Calculated properties

Sc11Ni4Ga9 (Cmmm, No. 65) by DFT-r2SCAN → mean Bader charge (Sc) 1.44 e, mean Bader charge (Ni) -1.36 e, mean Bader charge (Ga) -1.15 e
LaScS3 (Pnma, No. 62) by DFT-r2SCAN → formation energy -2.39 eV per atom
BaSnSi3O9 (P-6c2), holes by HSE06+SOC → highest power factor over relaxation time (300 K) 11 ×10¹⁰ W/(m K² s), highest power factor over relaxation time (600 K) 19 ×10¹⁰ W/(m K² s), highest power factor over relaxation time (900 K) 21 ×10¹⁰ W/(m K² s)
Hf7TeO16 (P2_1, No. 4) by DFT-r2SCAN → density 9.50 g/cm³, cohesive energy 7.29 eV/atom